Computed values

LiAsF6·3H2O in No. 186 by r2SCAN+rVV10 => H–O nearest-neighbor distance 0.97 Å, As–F nearest-neighbor distance 1.74 Å, Li–O nearest-neighbor distance 2.07 Å
TlLaCr2O8 in No. 126 by DFT (r2SCAN) => Cr–O nearest-neighbor distance 1.64 Å, La–O nearest-neighbor distance 2.50 Å, Tl–O nearest-neighbor distance 3.07 Å
PtIn4Ga in No. 141 by DFT (r2SCAN) => Pt–In nearest-neighbor distance 2.79 Å, In–Ga nearest-neighbor distance 2.86 Å
CsAu5Ga9 in No. 194 by DFT (r2SCAN) => Au–Ga nearest-neighbor distance 2.55 Å, smallest gallium–gallium separation d_min 2.57 Å, Cs–Au nearest-neighbor distance 3.98 Å